Task: estimate the DFT-PBEsol result for ZnIn2GeN4 (space group I-42m, #121).
Answer: unit cell volume 212.9 Å³ and number of atoms in the cell 16

Task: estimate the DFT-r2SCAN result for La5Pt2In (space group I4/mcm).
Answer: unit cell volume 962.6 Å³, number of atoms in the cell 32 and volume per atom 30.08 Å³

Task: estimate the r2SCAN+D3 result for P4S16 (space group P-1, #2).
Answer: unit cell volume (20 atoms) 518.8 Å³ and volume per atom 25.94 Å³

Q: What does DFT-r2SCAN give for Zr3MoSi4O16 (space group Pmm2, #25)?
A: The unit cell volume (24 atoms) is 259.9 Å³.

Q: What does DFT-r2SCAN give for AgAl3 (space group P63/mmc)?
A: The unit cell volume (Z = 2) is 143.2 Å³.

Q: What does optB86b-vdW give for BaLa2Se3 (space group P-3m1, #164)?
A: The unit cell volume (6 atoms) is 180.4 Å³ and the volume per atom is 30.07 Å³.

Task: estimate the DFT (LDA) result for TaVMo2O11 (space group R3m).
Answer: unit cell volume (hexagonal axes) 634.9 Å³, number of atoms in the cell 45 and volume per atom 14.11 Å³

Q: What does WC give for Sc3RuCu2 (space group P4/mmm)?
A: The unit cell volume (6 atoms) is 98.07 Å³.

Task: estimate the SevenNet-l3i5 (machine-learned potential) result for Sc2MnCdC (space group P4/mmm, #123).
Answer: unit cell volume (Z = 1) 82.61 Å³ and volume per atom 16.52 Å³

Task: estimate the DFT-r2SCAN result for MgNiSi (space group P4/nmm, #129).
Answer: unit cell volume 89.22 Å³ and number of formula units Z 2

Task: estimate the PBE+D3(BJ) result for wurtzite AlSb (space group P63mc, #186).
Answer: unit cell volume 116.0 Å³ and number of formula units Z 2

Q: What does DFT (LDA) give for Fe2Mo3O8 (space group P63mc)?
A: The unit cell volume (Z = 2) is 270.9 Å³.

Q: What does DFT-r2SCAN give for KAuC2 (space group P42/mmc, #131)?
A: The unit cell volume (Z = 2) is 197.4 Å³ and the volume per atom is 24.68 Å³.

Q: What does MACE-MPA-0 (machine-learned potential) give for InAlP2 (space group P3m1)?
A: The unit cell volume is 282.4 Å³ and the number of formula units Z is 3.

Q: What does MACE-MPA-0 (machine-learned potential) give for chalcopyrite AgGaTe2?
A: The unit cell volume (16 atoms) is 508.4 Å³.

Q: What does AM05 give for ScInAl2N4 (space group R-3m, #166)?
A: The unit cell volume (hexagonal axes) is 241.9 Å³ and the number of atoms in the cell is 24.

Q: What does DFT (LDA) give for Ga2NBr (space group P-6m2, #187)?
A: The unit cell volume (8 atoms) is 162.3 Å³.

Task: estimate the PET-OMat-S (machine-learned potential) result for HgGa4Sb4Te (space group R3m, #160).
Answer: unit cell volume (hexagonal axes, Z = 3) 938.3 Å³

Task: estimate the DFT-r2SCAN result for Y5Zn (space group P4/mmm).
Answer: unit cell volume 179.3 Å³ and number of atoms in the cell 6

Task: estimate the r2SCAN+U result for GdTiNbO6 (space group P21/c, #14).
Answer: unit cell volume 431.6 Å³ and number of formula units Z 4

Task: estimate the DFT-r2SCAN result for CsNaAg2F5 (space group P4/mmm).
Answer: unit cell volume 146.4 Å³ and number of formula units Z 1

Q: What does DFT-r2SCAN give for Ti2TaN3 (space group Immm, #71)?
A: The unit cell volume (Z = 2) is 118.7 Å³ and the volume per atom is 9.890 Å³.

Task: estimate the SevenNet-0 (machine-learned potential) result for GeSi5 (space group P2/m, #10).
Answer: unit cell volume 250.7 Å³, number of formula units Z 2 and volume per atom 20.89 Å³

Q: What does PBE+D3(BJ) give for Mo2SSe2Te (space group P21/m, #11)?
A: The unit cell volume is 248.3 Å³ and the number of formula units Z is 2.

Task: estimate the rev-vdW-DF2 result for ZrInAl (space group I41/amd).
Answer: unit cell volume 477.1 Å³, number of formula units Z 8 and volume per atom 19.88 Å³

Task: estimate the DFT-r2SCAN result for Ca4Cu3S5 (space group P63/mmc, #194).
Answer: unit cell volume (24 atoms) 477.1 Å³

Q: What does GFN1-xTB (tight binding) give for WMoSe4 (space group P-6m2, #187)?
A: The unit cell volume (6 atoms) is 116.1 Å³.

Task: estimate the MACE-MPA-0 (machine-learned potential) result for Ba2GaO3Cl (space group P4/nmm, #129).
Answer: unit cell volume (14 atoms) 259.7 Å³

Task: estimate the PBE+U result for KFe4F13 (space group I-4, #82).
Answer: unit cell volume (36 atoms) 433.4 Å³

Q: What does DFT-PBEsol give for Ti2NbVN4 (space group C2/m, #12)?
A: The unit cell volume is 150.7 Å³ and the number of atoms in the cell is 16.

Q: What does DFT-r2SCAN give for AlTi4N5 (space group R-3m, #166)?
A: The unit cell volume (hexagonal axes, Z = 3) is 278.1 Å³.

Q: What does DFT-r2SCAN give for Sr2RhAl3 (space group P63/mmc, #194)?
A: The unit cell volume is 264.5 Å³ and the number of atoms in the cell is 12.